DFT results

[r²SCAN] Al6Pd3Fe2Li (P4mm, #99): conventional cell volume = 319.9 Å³, number of formula units Z = 2, volume per atom = 13.33 Å³
[GGA-PBEsol] In3Sb2As (I4/mmm): unit cell volume (12 atoms) = 309.6 Å³, volume per atom = 25.80 Å³
[r2SCAN+D3(BJ)] C6F6 (P21/c, #14): unit cell volume = 285.0 Å³, number of formula units Z = 2
[GGA-PBE] α-gallium germanium telluride: volume of the unit cell (hexagonal axes) = 552.2 Å³, number of atoms in the cell = 18, volume per atom = 30.68 Å³
[r2SCAN+rVV10] C3H10Br3NSn (P21): unit cell volume = 484.9 Å³, number of formula units Z = 2, volume per atom = 13.47 Å³
[r²SCAN] Fe2ThB2 (I4/mmm, #139): conventional cell volume (10 atoms) = 130.2 Å³, volume per atom = 13.02 Å³
[r2SCAN+rVV10+SOC] ZnAg2Au (I4/mmm, #139): unit cell volume = 129.4 Å³, number of atoms in the cell = 8, volume per atom = 16.18 Å³
[GGA-PBEsol] PtZr26P27 (Fm-3m, #225): cell volume (216 atoms) = 3862 Å³
[r²SCAN] HgBa2Te2F2 (P-4m2, #115): cell volume V = 199.1 Å³, number of formula units Z = 1
[r2SCAN+rVV10] AuCuRbBr6 (P1, #1): unit-cell volume = 283.0 Å³, number of formula units Z = 1, volume per atom = 31.44 Å³
[r2SCAN+rVV10] MnCs2Te2 (Ibam, #72): conventional cell volume (Z = 4) = 855.4 Å³
[r²SCAN] Ga2CuTlTe4 (I-42m, #121): unit cell volume (16 atoms) = 524.8 Å³, volume per atom = 32.80 Å³
[PET-OMat-S (machine-learned potential)] PtPdSi (Amm2): unit cell volume = 263.1 Å³, number of atoms in the cell = 18
[GFN1-xTB (tight binding)] Ge4Si (Imma): unit cell volume (20 atoms) = 477.5 Å³
[r2SCAN+rVV10] W2MoGe3Si3 (Amm2, #38): unit-cell volume (36 atoms) = 508.5 Å³
[r2SCAN+U] Co4Cu3YO12 (Im-3, #204): unit cell volume = 356.4 Å³, number of atoms in the cell = 40
[PET-OMat-S (machine-learned potential)] Pd6Te (R-3m, #166): unit cell volume (hexagonal axes) = 342.1 Å³, number of atoms in the cell = 21
[GGA-PBE] europium titanate (EuTiO3) (Pm-3m, #221): cell volume = 60.50 Å³, number of atoms in the cell = 5, volume per atom = 12.10 Å³
[SG4] Al5RhW4 (P4/m, #83): cell volume V (10 atoms) = 147.3 Å³
[r²SCAN] Ga2PtPd (Fm-3m, #225): volume of the unit cell (Z = 4) = 235.0 Å³
[GGA-PBE] ScYAlN3 (P3m1): conventional cell volume = 69.34 Å³, number of formula units Z = 1
[GGA-PBEsol] Cu8As (I4/mmm, #139): cell volume = 212.5 Å³, number of formula units Z = 2, volume per atom = 11.81 Å³
[GGA-PBEsol] FePt8 (I4/mmm): cell volume V (18 atoms) = 264.9 Å³
[MACE-MPA-0 (machine-learned potential)] PdRhAs (P-62m, #189): volume of the conventional unit cell (9 atoms) = 137.1 Å³, volume per atom = 15.23 Å³